At the r2SCAN+rVV10 level, BiRh2Sb (10-10) (P-6m2, #187) shows a surface energy σ of 1.18 J m-2.
According to r2SCAN+rVV10, In3Au3Ba (120) (Pmmn, #59) has a surface energy σ of 0.90 J m-2.
At the r²SCAN level, Ni2DyGe2 (100) (I4/mmm, #139) (d_slab = 8.1 Å) shows a surface energy σ of 1.44 J m-2.
According to GGA-PBEsol, 4H hexagonal silver (10-11) (d_slab = 11.4 Å) has a surface energy σ of 1.10 J m-2. When Ag (Fm-3m) is measured, the mean surface energy is 1.14 J/m².
At the r²SCAN level, the (102) surface of stannite Cu2ZnGeS4 (I-42m) shows a surface energy σ of 0.57 J m-2.
At the r²SCAN level, the (001) surface of BaTi2Nb2O6 (P4/mmm) shows a surface energy σ of 1.22 J m-2.
At the r2SCAN+rVV10 level, the (01-12) surface of CdIn3Sb3Te (R3m) shows a surface energy σ of 0.53 J m-2.
At the r²SCAN level, the (100) surface of filled skutterudite LaFe4As12 (Im-3) shows a surface energy σ of 1.04 J m-2.
At the r²SCAN level, Rh5La2B4 (111) (Fmmm, #69) (top layer half a layer of Rh, then La) shows a surface energy σ of 1.80 J m-2.
At the BEEF-vdW level, AuRh2Y4 (10-11) (R-3m, #166) (d_slab = 12.4 Å) (remark: doubtful: it includes the strain energy of another functional's geometry) shows a surface energy σ of 1.20 J m-2.
According to r²SCAN, Ti3PbO7 (100) (P21/m, #11) has a surface energy σ of 0.35 J m-2.
At the r²SCAN level, CaBa3Si8 (10-11) (R32, #155) shows a surface energy σ of 0.80 J m-2.
At the r²SCAN level, Cu3Pd2La3 (20-21) (P-62m, #189) shows a surface energy σ of 0.86 J m-2.
At the r²SCAN level, NiGe4As2 (111) (Pnma, #62) (non-spin-polarized) shows a surface energy σ of 0.56 J m-2.
According to r2SCAN+rVV10, the (101) surface of Zn5In2Te8 (P2) has a surface energy σ of 0.46 J m-2.
At the r2SCAN+rVV10 level, GaSb3O6 (100) (P21/c, #14) shows a surface energy σ of 0.45 J m-2.
According to r²SCAN, InFe3Ge2 (0001) (P6/mmm, #191) has a surface energy σ of 1.41 J m-2.
According to r2SCAN+D4, La4SbO4I (010) (Cmmm, #65) has a surface energy σ of 0.89 J m-2.
At the r²SCAN level, BiDy3Cs4S8 (01-18) (R-3m, #166) shows a surface energy σ of 0.69 J m-2.
At the r²SCAN level, the (100) surface of La3C3Cl2 (P21/c) (ending in Cl over Cl and La) shows a surface energy σ of 0.35 J m-2.
According to GGA-PBEsol, the (10-10) surface of MnFeAs (P-62m) (21.4 Å film) has a surface energy σ of 1.89 J m-2.
At the r2SCAN+rVV10 level, GaLa3SeBr2 (001) (P4/mmm, #123) shows a surface energy σ of 0.52 J m-2.
At the GGA-PBEsol level, the (11-21) surface of LaMg2Bi2 (P-3m1) shows a surface energy σ of 0.49 J m-2.
According to r²SCAN, Nb2Ru2LaSrBa2O12 (001) (P42/nnm, #134) has a surface energy σ of 1.27 J m-2.
According to r2SCAN+rVV10, the (010) surface of Ga4Te3 (Pnnm) has a surface energy σ of 0.36 J m-2.
According to r²SCAN, CuY3 (031) (Pnma, #62) has a surface energy σ of 1.09 J m-2.
According to r²SCAN, Al2AsP (113) (P-4m2, #115) has a surface energy σ of 1.18 J m-2.
According to r²SCAN, TaHf4C5 (10-11) (R-3m, #166) (top layer half a layer of C, then Hf, C, Hf, C and Ta) has a surface energy σ of 3.61 J m-2.
According to HISS, AlSr2GeP (010) (P21/m, #11) (d_slab = 4.2 Å) (remark: doubtful: it includes the strain energy of another functional's geometry) has a surface energy σ of 0.59 J m-2.
At the r²SCAN level, wolframite-type magnesium molybdate (110) (top layer 2 O, then MgMo) shows a surface energy σ of 0.72 J m-2.
According to r²SCAN, FeNbB (11-21) (P-62m, #189) has a surface energy σ of 3.06 J m-2.
According to r²SCAN, the (101) surface of CsRbLuGaO4 (I-4) has a surface energy σ of 0.79 J m-2.